Computed values

Within PET-OMat-S (machine-learned potential), Ir10MoTa (C2/m) is found to have a transverse speed of sound in a polycrystal of 3.072 km/s and an elastic Debye temperature of 413.5 K.